[PET-OMat-S (machine-learned potential)] Ag6Cu (R-3), neutral N interstitial, 28-atom cell, Cu-rich: energy of formation = 2.5 eV
[r2SCAN+rVV10] Ge2Sb2Se5 (P-3m1), neutral Se vacancy, Se-rich: energy of formation = 1.6 eV
[SevenNet-l3i5 (machine-learned potential)] La2AsSe (No. 141), neutral Va_{Se}, 32-atom cell, from the pure elements: energy of formation = 4.4 eV
[HSE] Ga6As5Sb (No. 6), neutral Va_{Ga} (site 6 of 6), 48-atom cell, from the pure elements (remark: doubtful: it includes the strain energy of another functional's geometry): energy of formation = 3.8 eV
[r²SCAN] MnFe4B2P (I4/mcm), neutral Fe vacancy, Fe-rich: energy of formation = 1.4 eV
[r2SCAN+rVV10] ordered SrTe0.75S0.25 (No. 13), neutral Va_{Sr}, site 4g at 0.27 0.38 0.5, Sr-rich: energy of formation = 6.5 eV
[HSE] Ni6In2BiSb (No. 187), neutral C_{i}, 30-atom cell, from the pure elements (remark: doubtful: it includes the strain energy of another functional's geometry): energy of formation = 0.9 eV
[GGA-PBEsol] Pt5AgZn6 (No. 65), neutral Va_{Pt} (site 3 of 3), 36-atom cell, from the pure elements: energy of formation = 1.5 eV
[r²SCAN] Y2Pt5Cu5 (Pmmm), neutral Pt vacancy (next to 4 Cu, 5 Pt and 3 Y), 24-atom cell, from the pure elements: energy of formation = 1.6 eV
[r²SCAN] Mg3Y3CuSi2 (No. 189), neutral Mg_{Si}, 27-atom cell, from the pure elements: energy of formation = 2.7 eV
[r2SCAN+rVV10] Bi2OS2 (No. 129), neutral Va_{Bi}, site 2c at 0.25 0.25 0.63, Bi-rich: energy of formation = 2.7 eV
[r²SCAN] MoB (molybdenum monoboride) (No. 141), neutral Va_{Mo}, Mo-rich: energy of formation = 2.3 eV
[r2SCAN+rVV10] AgInTeSe (No. 24), neutral Va_{In}, In-rich: energy of formation = 3.0 eV